r²SCAN+rVV10 predicts that molybdenum ditelluride (P-6m2) (at 600 K) has a cubic anharmonicity of the forces at classical thermal amplitudes as a percentage of the harmonic term of 20, a % of heat-carrying phonon scattering from 4ph processes of 6 and a Wigner coherence term as a percentage of total κL of 1.

DFT (r2SCAN) predicts that Bi2Ni4Zr2HfSb2 (I-42m) (at 300 K) has a cubic anharmonicity of the forces at classical thermal amplitudes as a percentage of the harmonic term of 14, a % of heat-carrying phonon scattering from 4ph processes of 3 and a Wigner coherence term as a percentage of total κL of 2.

DFT (r2SCAN) gives Sn2ZrO6 (P-31m) (at 300 K) a cubic anharmonicity of the forces at classical thermal amplitudes as a percentage of the harmonic term of 13, a % of heat-carrying phonon scattering from 4ph processes of 2 and a Wigner coherence term as a percentage of total κL of 2.

DFT (r2SCAN) predicts that BiGaSeO6 (P-31c) (at 300 K) has a cubic anharmonicity of the forces at classical thermal amplitudes as a percentage of the harmonic term of 12, a % of heat-carrying phonon scattering from 4ph processes of 8 and a Wigner coherence term as a percentage of total κL of 9.

r²SCAN+rVV10 gives beta-zirconium nitride chloride (at 300 K) a cubic anharmonicity of the forces at classical thermal amplitudes as a percentage of the harmonic term of 12, a % of heat-carrying phonon scattering from 4ph processes of 5 and a Wigner coherence term as a percentage of total κL of 1.

r²SCAN+U gives monoclinic manganese metagermanate (at 600 K) a cubic anharmonicity of the forces at classical thermal amplitudes as a percentage of the harmonic term of 22, a % of heat-carrying phonon scattering from 4ph processes of 12 and a Wigner coherence term as a percentage of total κL of 22.

DFT (r2SCAN) predicts that Sc2La2BaO7 (P4_2/mnm) (at 300 K) has a cubic anharmonicity of the forces at classical thermal amplitudes as a percentage of the harmonic term of 14, a % of heat-carrying phonon scattering from 4ph processes of 5 and a Wigner coherence term as a percentage of total κL of 23.

DFT (r2SCAN) predicts that SrCaO2 (R-3m) (at 600 K) has a cubic anharmonicity of the forces at classical thermal amplitudes as a percentage of the harmonic term of 21, a % of heat-carrying phonon scattering from 4ph processes of 13 and a Wigner coherence term as a percentage of total κL of 7.

r²SCAN+rVV10 gives K6CoS4 (P63mc) (at 300 K) a cubic anharmonicity of the forces at classical thermal amplitudes as a percentage of the harmonic term of 26, a % of heat-carrying phonon scattering from 4ph processes of 7 and a Wigner coherence term as a percentage of total κL of 15.

r²SCAN+rVV10 gives ordered W0.25Mo0.75TeS (P-6m2) (at 600 K) a cubic anharmonicity of the forces at classical thermal amplitudes as a percentage of the harmonic term of 19, a % of heat-carrying phonon scattering from 4ph processes of 8 and a Wigner coherence term as a percentage of total κL of 0.00.

r²SCAN+U gives Mn2NdO5 (Pbam) (at 300 K) a cubic anharmonicity of the forces at classical thermal amplitudes as a percentage of the harmonic term of 14, a % of heat-carrying phonon scattering from 4ph processes of 3 and a Wigner coherence term as a percentage of total κL of 3.

r²SCAN+U gives BaNiSe2O8 (R-3) (at 600 K) a cubic anharmonicity of the forces at classical thermal amplitudes as a percentage of the harmonic term of 22, a % of heat-carrying phonon scattering from 4ph processes of 17 and a Wigner coherence term as a percentage of total κL of 26.

DFT (r2SCAN) predicts that MoDyO4F (P2_1/c) (at 300 K) has a cubic anharmonicity of the forces at classical thermal amplitudes as a percentage of the harmonic term of 14, a % of heat-carrying phonon scattering from 4ph processes of 17 and a Wigner coherence term as a percentage of total κL of 14.

r²SCAN+rVV10 gives ZnBa2Sb2 (Ibam) (at 300 K) a cubic anharmonicity of the forces at classical thermal amplitudes as a percentage of the harmonic term of 22, a % of heat-carrying phonon scattering from 4ph processes of 6 and a Wigner coherence term as a percentage of total κL of 6.

r²SCAN+rVV10 gives Gd7CoI12 (P1) (at 300 K) a cubic anharmonicity of the forces at classical thermal amplitudes as a percentage of the harmonic term of 21, a % of heat-carrying phonon scattering from 4ph processes of 6 and a Wigner coherence term as a percentage of total κL of 14.

DFT (r2SCAN) gives BiB2O4F (P3_2) (at 300 K) a cubic anharmonicity of the forces at classical thermal amplitudes as a percentage of the harmonic term of 11, a % of heat-carrying phonon scattering from 4ph processes of 11 and a Wigner coherence term as a percentage of total κL of 13.

DFT (r2SCAN) predicts that ZrGeO4 (I41/a) (at 600 K) has a cubic anharmonicity of the forces at classical thermal amplitudes as a percentage of the harmonic term of 18, a % of heat-carrying phonon scattering from 4ph processes of 4 and a Wigner coherence term as a percentage of total κL of 10.

DFT (r2SCAN) predicts that InSr2F7 (P2_1/c) (at 300 K) has a cubic anharmonicity of the forces at classical thermal amplitudes as a percentage of the harmonic term of 21, a % of heat-carrying phonon scattering from 4ph processes of 8 and a Wigner coherence term as a percentage of total κL of 34.

DFT (r2SCAN) predicts that actinium oxybromide (P4/nmm) (at 600 K) has a cubic anharmonicity of the forces at classical thermal amplitudes as a percentage of the harmonic term of 20, a % of heat-carrying phonon scattering from 4ph processes of 19 and a Wigner coherence term as a percentage of total κL of 6.

DFT (r2SCAN) predicts that Sn7TiO16 (Immm) (at 300 K) has a cubic anharmonicity of the forces at classical thermal amplitudes as a percentage of the harmonic term of 13 and a % of heat-carrying phonon scattering from 4ph processes of 4.

DFT (r2SCAN) predicts that BaCa(HPO4)2 (P21/c) (at 300 K) has a cubic anharmonicity of the forces at classical thermal amplitudes as a percentage of the harmonic term of 14, a % of heat-carrying phonon scattering from 4ph processes of 19 and a Wigner coherence term as a percentage of total κL of 35.

r²SCAN+U predicts that RhFeBa3O6 (R-3c) (at 600 K) has a cubic anharmonicity of the forces at classical thermal amplitudes as a percentage of the harmonic term of 22, a % of heat-carrying phonon scattering from 4ph processes of 9 and a Wigner coherence term as a percentage of total κL of 21.

DFT (r2SCAN) gives Li4Be3P3O12Br (P-43n) (at 600 K) a cubic anharmonicity of the forces at classical thermal amplitudes as a percentage of the harmonic term of 20, a % of heat-carrying phonon scattering from 4ph processes of 10 and a Wigner coherence term as a percentage of total κL of 17.

r²SCAN+U predicts that VMn2O6 (P4_2/mnm) (at 300 K) has a cubic anharmonicity of the forces at classical thermal amplitudes as a percentage of the harmonic term of 13, a % of heat-carrying phonon scattering from 4ph processes of 4 and a Wigner coherence term as a percentage of total κL of 2.